Calculated properties

Crystal & Space group & Case & Theory & δ(Sn) relative to CaSnO$_{3}$ or SnO$_{2}$ [mm/s] & tin quadrupole splitting Δ [mm/s] & Sn-site V$_{zz}$ [×10²¹ V/m²] & Sn quadrupolar asymmetry parameter η$_{Q}$ \\
\hline
K$_{2}$O$_{7}$P$_{2}$Sn & P2$_{1}$/c & 119Sn Mössbauer resonance & r2SCAN & 3.20 & 1.99 & -24.0 & 0.02 \\